DFT results

Calculations on Hf3TaRu4 [P4/mmm] with r2SCAN yield an energy above hull of 22 meV/atom, a cohesive energy of 7.26 eV/atom, a states at Fermi level of 0.45 per eV per atom, an unenhanced Sommerfeld coefficient of 8.40 mJ/(mol K²), a density of 14.07 g/cm³ and a formation energy with spin-orbit coupling of -0.744 eV/atom.
With r2SCAN+rVV10, we obtain for NaLa4Se5 [I4/m] an energy above hull of 12 meV/atom, a cohesive energy of 5.32 eV/atom, a states at Fermi level of 0.40 per eV per atom, an unenhanced Sommerfeld coefficient of 9.5 mJ/(mol K²) and a density of 5.81 g/cm³.
Calculations on Hf3Mn2Ir [P4/mmm] with PBEsol+DMFT yield an electronic heat capacity coefficient γ of 20.790 mJ/(mol K²).
With PBEsol+DMFT, we obtain for MgRhZn [Imma] (fixed MgAgZn cell) an electronic heat capacity coefficient γ of 5.496 mJ/(mol K²).
With r2SCAN, we obtain for CoNiRh4 [C2/m] an energy above hull of 58 meV/atom, a cohesive energy of 5.14 eV/atom, a states at Fermi level of 1.28 per eV per atom, an unenhanced Sommerfeld coefficient of 18.12 mJ/(mol K²) and a density of 11.32 g/cm³.
Calculations on Ir3Ni3Cd2 [Pmmm] with PBEsol+DMFT yield an electronic heat capacity coefficient γ of 42.752 mJ/(mol K²).
With PBEsol+DMFT, we obtain for HfV2Pd2 [Cmcm] an electronic heat capacity coefficient γ of 14.465 mJ/(mol K²).
With r2SCAN+rVV10, we obtain for amorphous Zr73Hf27 oxynitride with 49% N (remark: a learned potential made the glass) a vibrational entropy at 300 K of 2.36 k_B per atom and a zero-point energy of 68.1 meV/atom.
Calculations on Sc2Pd2In [P4/mbm] with r2SCAN yield an energy above hull of 0.0 meV/atom, a cohesive energy of 4.60 eV/atom, a states at Fermi level of 0.43 per eV per atom, an unenhanced Sommerfeld coefficient of 5.10 mJ/(mol K²) and a density of 7.31 g/cm³.
With r2SCAN, we obtain for ScHf2Fe9 [R-3m] an energy above hull of 35 meV/atom, a cohesive energy of 5.04 eV/atom, a states at Fermi level of 0.47 per eV per atom, an unenhanced Sommerfeld coefficient of 13.3 mJ/(mol K²), a density of 8.90 g/cm³ and a formation energy with spin-orbit coupling of -0.145 eV/atom.
With PBEsol+DMFT, we obtain for D022 WNi3 an electronic heat capacity coefficient γ of 8.356 mJ/(mol K²).
Calculations on S-Ag-Ge-Si glass (20 at.% Ag, 12 at.% Ge and 11 at.% Si, balance S) with r2SCAN+rVV10 (remark: a learned potential made the glass) yield a vibrational entropy at 300 K of 4.01 k_B per atom and a zero-point energy of 40.7 meV/atom.
With r2SCAN, we obtain for CaLaNS [R3m] a vibrational entropy (50 K) of 8.4 J/(mol K), a vibrational entropy (100 K) of 32.4 J/(mol K), a vibrational entropy (200 K) of 79.2 J/(mol K), a vibrational entropy (298 K) of 113.2 J/(mol K), a vibrational entropy (600 K) of 179.2 J/(mol K) and a vibrational entropy (1000 K) of 229.2 J/(mol K).
Calculations on YTiP2 [R-3m] with PBEsol+DMFT yield an electronic heat capacity coefficient γ of 6.484 mJ/(mol K²).
Calculations on Ag3Zn4 [P6_3/m] with r2SCAN yield an energy above hull of 18 meV/atom, a cohesive energy of 2.10 eV/atom, a states at Fermi level of 0.26 per eV per atom, an unenhanced Sommerfeld coefficient of 4.34 mJ/(mol K²) and a density of 9.04 g/cm³.
With r2SCAN, we obtain for Ca4In2Sn5 [P2/m] an energy above hull of 99 meV/atom, a cohesive energy of 3.17 eV/atom, a states at Fermi level of 0.39 per eV per atom, an unenhanced Sommerfeld coefficient of 10.1 mJ/(mol K²), a density of 5.46 g/cm³ and a formation energy with spin-orbit coupling of -0.499 eV/atom.
Calculations on MgTiCoRh [F-43m] with r2SCAN yield an energy above hull of 74 meV/atom, a cohesive energy of 4.60 eV/atom, a states at Fermi level of 0.35 per eV per atom, an unenhanced Sommerfeld coefficient of 3.24 mJ/(mol K²) and a density of 7.01 g/cm³.
With PBEsol+DMFT at 600 K with a fixed double counting, we obtain for Ti5Mn4 [I4/mmm] (double counting: fixed, bands: pbesol, kelvin: 600) a magnetic ions' share of the states at the poorer edge of the gap by DMFT, taken as 0 if there is no gap or a wide band sets it of 0.00 % and an electronic heat capacity coefficient by DMFT of 39.6 mJ/(mol K²).
With PBEsol+DMFT, we obtain for CrIr3 [Pm-3m] an electronic heat capacity coefficient γ of 17.860 mJ/(mol K²).
Calculations on Ca4Au5Ge2 [P2/m] with r2SCAN yield an energy above hull of 91 meV/atom, a cohesive energy of 3.73 eV/atom, a states at Fermi level of 0.40 per eV per atom, an unenhanced Sommerfeld coefficient of 10.3 mJ/(mol K²), a density of 8.64 g/cm³ and a formation energy with spin-orbit coupling of -0.714 eV/atom.
Calculations on Sc3CoIn3Ge2 [P-62m] with r2SCAN yield an energy above hull of 76 meV/atom, a cohesive energy of 4.06 eV/atom, a states at Fermi level of 0.30 per eV per atom, an unenhanced Sommerfeld coefficient of 6.30 mJ/(mol K²) and a density of 6.55 g/cm³.
With PBEsol, we obtain for hcp iridium (Ir) an entropy at 298.15 K of 36.92 J/(mol K). In experiments on Ir (fcc, Fm-3m), the standard entropy is 8.48 cal/(mol K) (298 K).
With PBEsol+DMFT, we obtain for VB3 [R-3m] an electronic heat capacity coefficient γ of 3.736 mJ/(mol K²).
Calculations on Ti5Se2S2 [C2/m] with PBEsol+DMFT yield an electronic heat capacity coefficient γ of 20.574 mJ/(mol K²).
With r2SCAN, we obtain for Y2ZrGa9 [P4/mmm] an energy above hull of 45 meV/atom, a cohesive energy of 3.81 eV/atom, a states at Fermi level of 0.33 per eV per atom, an unenhanced Sommerfeld coefficient of 9.4 mJ/(mol K²) and a density of 6.74 g/cm³.
With r2SCAN, we obtain for V2Rh3Pt3 [Pm] an energy above hull of 1 meV/atom, a cohesive energy of 5.82 eV/atom, a states at Fermi level of 0.83 per eV per atom, an unenhanced Sommerfeld coefficient of 15.68 mJ/(mol K²), a density of 14.73 g/cm³ and a formation energy with spin-orbit coupling of -0.478 eV/atom.
With r2SCAN, we obtain for Mg4AuGa3 [P4/mmm] an energy above hull of 48 meV/atom, a cohesive energy of 2.59 eV/atom, a states at Fermi level of 0.29 per eV per atom, an unenhanced Sommerfeld coefficient of 5.44 mJ/(mol K²), a density of 5.73 g/cm³ and a formation energy with spin-orbit coupling of -0.247 eV/atom.
With PBEsol, we obtain for HfSnO4 [Cmmm] a lowest optical phonon at the zone centre (negative if imaginary) of 119.2 cm⁻¹, a mean linear thermal expansion coefficient at 300 K of 2.751 10⁻⁶/K, a mean Grüneisen parameter at 300 K of 0.659, a heat capacity at constant pressure at 300 K of 114.60 J/(mol K) and an entropy at 298.15 K of 116.82 J/(mol K).
With r2SCAN+rVV10, we obtain for Ba2Mg2As2O [P6_3/mmc] a vibrational entropy (50 K) of 28.0 J/(mol K), a vibrational entropy (100 K) of 81.9 J/(mol K), a vibrational entropy (200 K) of 168.7 J/(mol K), a vibrational entropy (298 K) of 230.3 J/(mol K), a vibrational entropy (600 K) of 345.8 J/(mol K) and a vibrational entropy (1000 K) of 434.0 J/(mol K).
With r2SCAN, harmonic, we obtain for ordered CaHf0.5Ti0.5O3 [P2_1/c] a ratio of the lowest phonon gap's upper edge to its lower (1 if there is no gap) by r2SCAN of 1.33, a zero-point energy by r2SCAN of 62.3 meV per atom and a vibrational entropy at 298 K by r2SCAN of 99.0 J/(mol K).
Calculations on 2H-niobium ditelluride (NbTe2) with r2SCAN+rVV10 yield an energy above hull of 0.0 meV/atom, a cohesive energy of 4.47 eV/atom, a states at Fermi level of 0.47 per eV per atom, an unenhanced Sommerfeld coefficient of 3.33 mJ/(mol K²), a density of 7.02 g/cm³ and a formation energy with spin-orbit coupling of -0.538 eV/atom. In the lab, NbTe2 (C2/m) shows a Sommerfeld coefficient of 3 mJ/(mol K²). In the lab, NbTe2 (hexagonal) shows a density of 7.6 g/cm³ (298 K).
With r2SCAN, we obtain for 3R-silver indium oxide (AgInO2) a vibrational entropy (50 K) of 14.4 J/(mol K), a vibrational entropy (100 K) of 36.8 J/(mol K), a vibrational entropy (200 K) of 74.8 J/(mol K), a vibrational entropy (298 K) of 105.2 J/(mol K), a vibrational entropy (600 K) of 167.6 J/(mol K) and a vibrational entropy (1000 K) of 216.8 J/(mol K).